DFT results

3C-carborundum, Zn_Si by HSE06 hybrid DFT => PL FWHM (300 K, hole capture, initial charge -2) 0.36 eV
terbium(III) phosphate (TbPO4) in I4_1/amd, Hf_Tb by r²SCAN with HSE06 band edges => PL FWHM (300 K, hole capture, initial charge 0) 0.70 eV
Ba2AlNbO6 in Fm-3m, Ba vacancy by r²SCAN with HSE06 band edges (remark: further charges may be stable) => PL FWHM (300 K, electron capture, initial charge -1) 0.64 eV
α-platinic oxide in P6_3mc, H_i by r²SCAN+rVV10 with HSE06 band edges => PL FWHM (300 K, hole capture, initial charge 0) 0.50 eV
Hf7ZrO16 in P-1, Al_Hf, site 2i at 0.33 0.09 0.97 by r²SCAN with HSE06 band edges => PL FWHM (300 K, electron capture, initial charge 0) 0.68 eV
calcium difluoride (CaF2) in Fm-3m, Na_Ca by HSE06 hybrid DFT (remark: further charges may be stable) => PL FWHM (300 K, electron capture, initial charge 0) 1.15 eV
CdZnS2 in P-4m2, S_Zn by r²SCAN with HSE06 band edges => PL FWHM (300 K, hole capture, initial charge -1) 0.56 eV
SrCuSF in P4/nmm, F_S by r²SCAN with HSE06 band edges => PL FWHM (300 K, hole capture, initial charge 0) 0.54 eV
Li8TaNb7O24 in R3, W_Ta by HSE06 hybrid DFT => PL FWHM (300 K, hole capture, initial charge 0) 0.72 eV
rhombohedral lithium metaniobate in R3c, Ti_Li by DD-RSH-CAM (remark: further charges may be stable) => PL FWHM (300 K, hole capture, initial charge +2) 0.77 eV
RbTmO2 in R-3m, Rb_Tm by r²SCAN with HSE06 band edges (remark: further charges may be stable) => PL FWHM (300 K, electron capture, initial charge -1) 0.57 eV
dicalcium stannate (Ca2SnO4) in Pbam, Ca_Sn by r²SCAN with HSE06 band edges => PL FWHM (300 K, electron capture, initial charge -1) 0.56 eV
hafnium zirconate (HfZrO4) in P-4m2, v_O, site 2g at 0 0.5 0.2 by r²SCAN with HSE06 band edges (remark: further charges may be stable) => PL FWHM (300 K, hole capture, initial charge 0) 0.65 eV
GeIrSe in P2_1, Cl_Se, site 2a at 0.34 0.26 0.94 by r²SCAN with HSE06 band edges => PL FWHM (300 K, hole capture, initial charge 0) 0.27 eV
ScAl7N8 in Cm, Mg on Sc's site by DD-RSH-CAM (remark: further charges may be stable) => PL FWHM (300 K, electron capture, initial charge 0) 0.64 eV
KNaLaNbO5 in P4/nmm, Pm_Na by r²SCAN with HSE06 band edges => PL FWHM (300 K, hole capture, initial charge +1) 0.63 eV
Cd2ZnS3 in Imm2, S on Zn's site by r²SCAN with HSE06 band edges => PL FWHM (300 K, electron capture, initial charge +1) 0.44 eV
baddeleyite (zirconium(IV) oxide), F_O, site 4e at 0.43 0.17 0.66 by r²SCAN with HSE06 band edges (remark: further charges may be stable) => PL FWHM (300 K, hole capture, initial charge 0) 0.56 eV
Ba2TiO4 in P21/c, K on Ba's site, site 4e at 0.31 0.16 0.07 by r²SCAN with HSE06 band edges => PL FWHM (300 K, electron capture, initial charge 0) 0.71 eV
double perovskite Sr2CaMoO6, La_Sr by r²SCAN with HSE06 band edges (remark: further charges may be stable; Its formation energy is below zero at every Fermi level, so either the crystal takes up this defect in bulk, or a competing phase that would limit it isn't listed) => PL FWHM (300 K, hole capture, initial charge 0) 0.63 eV
Cu3GaAl2Se6 in C2, Se vacancy, site 4c at 0.08 0.12 0.17 by r²SCAN with HSE06 band edges => PL FWHM (300 K, hole capture, initial charge -1) 0.22 eV
beta-tantalum oxide nitride, v_O by DD-RSH-CAM (remark: further charges may be stable) => PL FWHM (300 K, hole capture, initial charge +1) 0.49 eV
Cs3Al2Sb3 in P2_1/m, Sb_i by r²SCAN+rVV10 with HSE06 band edges => PL FWHM (300 K, hole capture, initial charge 0) 0.27 eV
rutile tin(IV) oxide, La_Sn by r²SCAN with HSE06 band edges (remark: further charges may be stable) => PL FWHM (300 K, electron capture, initial charge 0) 0.65 eV
anhydrite (CaSO4) in Cmcm, N on O's site, site 8g at 0.17 0.51 0.25 by r²SCAN with HSE06 band edges (remark: further charges may be stable) => PL FWHM (300 K, electron capture, initial charge 0) 0.90 eV
silver hexaselenohypodiphosphate (Ag2PSe3) in P2_12_12_1, v_Se, site 4a at 0.24 0.2 0.79 by r²SCAN with HSE06 band edges => PL FWHM (300 K, hole capture, initial charge -2) 0.32 eV
barium zinc diphosphate (BaZnP2O7) in P-1, N_O, site 2i at 0.27 0.63 0.09 by r²SCAN with HSE06 band edges => PL FWHM (300 K, electron capture, initial charge 0) 0.88 eV
double perovskite tricalcium tungstate, La_Ca, site 4e at 0.23 0.06 0.74 by HSE06 hybrid DFT (remark: further charges may be stable) => PL FWHM (300 K, hole capture, initial charge 0) 0.69 eV
Ga2TeS2 in I41md, S vacancy by r²SCAN+rVV10 with HSE06 band edges => PL FWHM (300 K, hole capture, initial charge -1) 0.44 eV
cubic yttrium sesquioxide in Ia-3, Al_i by HSE06 hybrid DFT => PL FWHM (300 K, hole capture, initial charge +2) 0.64 eV
Sr7Hf(BO3)6 in R-3, Gd_Sr, site 3a at 0 0 0 by r²SCAN with HSE06 band edges => PL FWHM (300 K, hole capture, initial charge 0) 0.77 eV